crystal	space group	theory	cell volume per atom [Å³/atom]
La5IrGe2N	Cmc2_1, no. 36	r2SCAN	25.8